According to r2SCAN, tetragonal Pd2CuAgAu4 (space group P4/mmm, #123) has a Re(ε) at 633 nm of -6.9 and an imaginary relative permittivity (2nk) at 633 nm of 13. At the r2SCAN level, tetragonal Ca2AuZn7 (space group P-4m2, #115) shows a Re(ε) at 633 nm of -21 and an imaginary relative permittivity (2nk) at 633 nm of 11. According to r2SCAN, PdPt7Bi2As2 (space group I4/mmm) has a Re(ε) at 633 nm of -9.7 and an imaginary relative permittivity (2nk) at 633 nm of 20. According to r2SCAN, tetragonal YCu4Ge2 (space group P42/mnm, #136) has a Re(ε) at 633 nm of -1.3 and an imaginary relative permittivity (2nk) at 633 nm of 16. At the r2SCAN level, tetragonal SrRh2InGe (space group P4/nmm, #129) shows a Re(ε) at 633 nm of -6.5 and an imaginary relative permittivity (2nk) at 633 nm of 16. According to r2SCAN, orthorhombic Ag2ZnGa2 (space group Cmc21, #36) has a Re(ε) at 633 nm of -18 and an imaginary relative permittivity (2nk) at 633 nm of 23. At the r²SCAN+rVV10 level, orthorhombic CdBi2 (space group Pnnm, #58) shows a Re(ε) at 633 nm of -12 and an imaginary relative permittivity (2nk) at 633 nm of 23. According to r2SCAN, tetragonal La2Cu4GaSn3 (space group P-4m2, #115) has a Re(ε) at 633 nm of -0.28 and an imaginary relative permittivity (2nk) at 633 nm of 18. At the r2SCAN level, orthorhombic Y5Pd4Si6 (space group Immm, #71) shows a Re(ε) at 633 nm of 7.7 and an imaginary relative permittivity (2nk) at 633 nm of 17. At the r2SCAN level, Mn3Co (space group P4/mmm) shows a Re(ε) at 633 nm of 8.8 and an imaginary relative permittivity (2nk) at 633 nm of 20. At the r2SCAN level, ScHfAu6 (space group Pmm2) shows a Re(ε) at 633 nm of 0.02 and an imaginary relative permittivity (2nk) at 633 nm of 15. At the r2SCAN level, Ca2Pd3CuGe4 (space group P-4m2) shows a Re(ε) at 633 nm of -12 and an imaginary relative permittivity (2nk) at 633 nm of 9.7. According to r2SCAN, MnNiZn2 (space group Fm-3m) has a Re(ε) at 633 nm of -4.2 and an imaginary relative permittivity (2nk) at 633 nm of 12. At the r2SCAN level, tetragonal CoPd3Pt4 (space group I4/mmm, #139) shows a Re(ε) at 633 nm of -19 and an imaginary relative permittivity (2nk) at 633 nm of 23. According to r2SCAN, cubic Zr6AuIn (space group Pm-3, #200) has a Re(ε) at 633 nm of -19 and an imaginary relative permittivity (2nk) at 633 nm of 24. At the r2SCAN level, VRuIrZn (space group F-43m) shows a Re(ε) at 633 nm of 22 and an imaginary relative permittivity (2nk) at 633 nm of 54. According to r2SCAN, Ca6O5F (space group C2/m) has a Re(ε) at 633 nm of 0.42 and an imaginary relative permittivity (2nk) at 633 nm of 0.29. According to r2SCAN, tetragonal MnCo2Zn (space group P4/mmm, #123) has a Re(ε) at 633 nm of 2.1 and an imaginary relative permittivity (2nk) at 633 nm of 24. According to r2SCAN, Zr2GaSb3 (space group P-4m2) has a Re(ε) at 633 nm of 12 and an imaginary relative permittivity (2nk) at 633 nm of 15. According to r2SCAN, cubic TiFeNiZn (space group F-43m, #216) has a Re(ε) at 633 nm of 6.7 and an imaginary relative permittivity (2nk) at 633 nm of 23. At the r2SCAN level, orthorhombic Yb3Pt2Ga9 (space group Immm, #71) shows a Re(ε) at 633 nm of 0.16 and an imaginary relative permittivity (2nk) at 633 nm of 28. At the r2SCAN level, triclinic Ag2SnAsS4 (space group P1, #1) shows a Re(ε) at 633 nm of 12 and an imaginary relative permittivity (2nk) at 633 nm of 5.2. According to r2SCAN, Sc2InN (space group P63/mmc) has a Re(ε) at 633 nm of 1.3 and an imaginary relative permittivity (2nk) at 633 nm of 14. According to r2SCAN, monoclinic Ca8Mg2Ag (space group C2/m, #12) has a Re(ε) at 633 nm of -8.6 and an imaginary relative permittivity (2nk) at 633 nm of 5.3. At the r2SCAN level, tetragonal Ti2Mn2RuIrSi2 (space group P-4m2, #115) shows a Re(ε) at 633 nm of 33 and an imaginary relative permittivity (2nk) at 633 nm of 21. At the r2SCAN level, MoRhP2 (space group P63/mmc) shows a Re(ε) at 633 nm of 12 and an imaginary relative permittivity (2nk) at 633 nm of 18. At the r2SCAN level, Ni3Cu3In2 (space group Pmmm) shows a Re(ε) at 633 nm of -3.8 and an imaginary relative permittivity (2nk) at 633 nm of 15. According to r2SCAN, monoclinic ScTa2NbC4 (space group P2/m, #10) has a Re(ε) at 633 nm of 2.9 and an imaginary relative permittivity (2nk) at 633 nm of 7.2. According to r2SCAN, cubic TiAl12 (space group Im-3, #204) has a Re(ε) at 633 nm of -22 and an imaginary relative permittivity (2nk) at 633 nm of 40. At the r2SCAN level, YMgGa (space group P63/mmc) shows a Re(ε) at 633 nm of 7.1 and an imaginary relative permittivity (2nk) at 633 nm of 27. According to r2SCAN, tetragonal TaVRh (space group P4mm, #99) has a Re(ε) at 633 nm of -2.8 and an imaginary relative permittivity (2nk) at 633 nm of 31. According to r2SCAN, tetragonal MgTa4Pt5 (space group P4/mmm, #123) has a Re(ε) at 633 nm of -6.7 and an imaginary relative permittivity (2nk) at 633 nm of 26.